First-principles data

* CaLaPd2 (space group P4/mmm): r2SCAN meta-GGA density of states at the Fermi level 0.43 per eV per atom
* B19 MoRh (space group Pmma, No. 51): WC DOS within ~0.2 eV of E_F 0.796 states/eV per atom, average Fermi velocity 5.037 10⁵ m/s
* SrPtBi (space group Pnma, No. 62): r2SCAN+rVV10 average imaginary part of the interband relative permittivity (800–2500 nm) 16
* CsLiCu2Cl4 (space group I222): r2SCAN+rVV10 principal component of the electric field gradient at the cesium site 6.06 ×10²¹ V/m², electric field gradient asymmetry η at the cesium nucleus 0.36, abs(C_Q) for Cs 0.503 MHz, frequency of the uppermost Cs NQR line 0.106 MHz, principal component of the electric field gradient at the lithium site 0.027 ×10²¹ V/m², electric field gradient asymmetry η at the lithium nucleus 0.37
* NaSr6O6(O2) (space group Cm, No. 8): r2SCAN meta-GGA formation energy -2.52 eV/atom
* La4PtAl (space group P2_1/m, No. 11): r2SCAN meta-GGA unscreened free-carrier plasma energy ħω_p 2.55 eV, minimum unscreened plasma energy over polarizations 2.38 eV, lowest plasmon energy 11.40 eV, plasmonic quality factor −ε_1/ε_2 at 633 nm 0.41, solar absorptance of an opaque sample 36 %, luminous transmittance of a 10 nm thick film 23 %
* GeP7 (space group P2_1/c, No. 14): r2SCAN meta-GGA average Bader charge of Ge 0.57 e, average Bader charge of P -0.08 e
* NiRhBO5 (space group P-1, No. 2): r2SCAN+U mean atomic volume 9.4 Å3/atom
* HfRhPtMg (space group I-4m2, No. 119): vdW-DF3-opt1 formation energy -0.93 eV/atom
* Y5Co2O12 (space group P1, No. 1): HSE06 hybrid DFT theoretical smallest valence-to-conduction band separation at the same k-point 1.82 eV
* half-Heusler TaCoSn (space group F-43m, No. 216), n-type carriers: HSE06 + spin-orbit coupling maximum power factor per unit relaxation time (PF/τ) at room temperature 12 ×10¹⁰ W/(m K² s), maximum power factor per unit relaxation time (PF/τ) at 600 K 34 ×10¹⁰ W/(m K² s), maximum power factor per unit relaxation time (PF/τ) at 900 K 63 ×10¹⁰ W/(m K² s)
* Ta3NiRu2 (space group Cmmm, No. 65): r2SCAN meta-GGA ρ × λ (worst axis) 35.4 ×10⁻¹⁶ Ω m²
* Cu3Ag (space group Pmm2, No. 25): GGA-PBEsol DOS within ~0.2 eV of E_F 0.323 states/eV per atom, G_H 44.90 GPa, aggregate Young's modulus Y (VRH) 122.4 GPa, isotropic Poisson ratio (VRH) 0.363, longitudinal sound speed in the polycrystalline material 4.646 km/s, transverse elastic wave velocity in the polycrystal 2.153 km/s
* PbS(100) grown on Ba5Ta4O15(0001): r2SCAN+rVV10 with HSE06 band edges barrier height for holes going from PbS to Ba5Ta4O15 2.84 eV
* Ba2MgNbO6(211) surface (space group Fm-3m, No. 225): r2SCAN meta-GGA E_vac − E_F 5.81 eV
* MgNb2O2F8 (space group C2/m, No. 12): LDA+U theoretical energy band gap 4.23 eV